[RPA@PBEsol] Cd₃Nb [#221] (remark: doubtful: it includes the strain energy of another functional's geometry): energy of formation = 0.05 eV/atom
[r2SCAN meta-GGA] In₂Au₃Ca [#191]: states at the Fermi level per eV per atom of its element (Ca 3d) = 0.46, states at the Fermi level per eV per atom of its element (Au 5d) = 0.070, states at the Fermi level per eV per atom of its element (In 5s) = 0.063, states at the Fermi level per eV per atom of its element (In 5p) = 0.35
[r2SCAN meta-GGA] Zn₃AuNi₂ [#123]: calculated band gap with spin-orbit coupling = 0.00 eV
[r2SCAN meta-GGA] CuAlS₂O₈ [#12]: mean Bader basin volume (Cu) = 17.8 Å³, mean Bader basin volume (Al) = 3.2 Å³, mean Bader basin volume (S) = 3.4 Å³, mean Bader basin volume (O) = 14.6 Å³
[r2SCAN meta-GGA] KBiNH₃ [#8]: energy of formation = -0.38 eV/atom
[r²SCAN+rVV10] C₁₅H₁₉ClO₃ [#2]: bulk modulus = 9 GPa
[HSE06 hybrid DFT] ZnLiNa₃TeO₆ [#5]: calculated least direct gap = 4.38 eV, calculated band gap with spin-orbit coupling = 4.30 eV, calculated least direct gap with spin-orbit coupling = 4.38 eV
[r2SCAN meta-GGA] Ru₃Nb₂Si₂ [#160]: mean Bader basin volume (Nb) = 13.0 Å³, mean Bader basin volume (Ru) = 17.3 Å³, mean Bader basin volume (Si) = 14.7 Å³